FePdCu (#11) was studied in DFT-r2SCAN, where its saturation magnetic polarisation Js equals 0.99 T and its electron spin polarisation at εF equals -36 %.